DFT results

With r²SCAN, harmonic, we obtain for GaTi4N3 (space group P63/mmc) a r2SCAN ratio of the top to the bottom of the first phonon gap (1 if gapless) of 1.23, a zero-point energy E_ZP from r2SCAN phonons of 68.6 meV/atom and a r2SCAN vibrational entropy at 298 K of 137.6 J/(mol K).
With DFT-r2SCAN, we obtain for Pt3CrO8 (space group P63mc) a constant-volume heat capacity at 50 K of 25 J/(mol K), a constant-volume heat capacity at 100 K of 70 J/(mol K), a constant-volume heat capacity at 200 K of 156 J/(mol K), a constant-volume heat capacity at 298 K of 212 J/(mol K), a constant-volume heat capacity at 600 K of 272 J/(mol K) and a constant-volume heat capacity at 1000 K of 289 J/(mol K).